DFT results

## Hf3Pb in I4/mmm
DFT (r2SCAN) results
net moment: 0.00 μB/formula unit

## 2H-AgNiO2 in P63/mmc
DFT (PBEsol) results
net moment: 0.68 μB/formula unit

## KPdSe in P21/c
DFT (r2SCAN) results
net moment: 0.00 μB/formula unit

## Br5Cs3Mn in I4/mcm
r2SCAN+U+rVV10 results
remark: the magnetic order is undecided
net moment: 5.00 μB/formula unit

## ErGe2Mn2 in I4/mmm
DFT (r2SCAN) results
remark: 4f moments left out
net moment: 0.00 μB/formula unit

## L21 AlMnNi2
r2SCAN+rVV10 results
net moment: 4.78 μB/formula unit

## Li2ZrN2 in P-3m1
hybrid DFT (HSE06) results
net moment: 0.00 μB/formula unit

## alpha-CdIn2Se4
DFT (r2SCAN) results
net moment: 0.00 μB/formula unit

## TaO2 in Immm
r2SCAN+rVV10 results
net moment: 0.00 μB/formula unit

## In2Ir2Mg3 in R-3m
DFT (r2SCAN) results
net moment: 0.00 μB/formula unit

## AlZr2 in P-6m2
DFT (r2SCAN) results
net moment: 2.15 μB/formula unit

## CCr2N4Ti2Zr in Imm2
DFT (PBEsol) results
remark: another spin order may be lower
net moment: 4.24 μB/formula unit

## Ag2F7InNi weberite
PBE+U results
net moment: 0.00 μB/formula unit

## TiCrCo2Sb2 in R3m
DFT-LDA results
remark: another spin order may be lower
net moment: 2.00 μB/formula unit

## ZrMoMn in Cmcm
DFT (r2SCAN) results
net moment: 0.00 μB/formula unit

## clinopyroxene-type LiO3V
DFT (r2SCAN) results
net moment: 0.00 μB/formula unit

## CuAlGe2N4 in Pc
DFT (r2SCAN) results
net moment: 0.00 μB/formula unit

## Be2SiCN4 in I-4
hybrid DFT (HSE06) results
net moment: 0.00 μB/formula unit

## La4Mn2Ni5PtSi8 in I-42m
N12 results
remark: another spin order may be lower
net moment: 4.72 μB/formula unit

## As3Cu12Sb in R3c
DFT (r2SCAN) results
net moment: 0.00 μB/formula unit

## BiPd3SbTe2 in P3m1
r2SCAN+rVV10 results
net moment: 0.00 μB/formula unit

## RbAuF4 in C2/m
DFT (r2SCAN) results
net moment: 0.00 μB/formula unit

## F6Ni2Pd in P42/mnm
hybrid DFT (HSE06) results
net moment: 0.00 μB/formula unit

## CIn3 in P21/m
DFT (r2SCAN) results
net moment: 0.00 μB/formula unit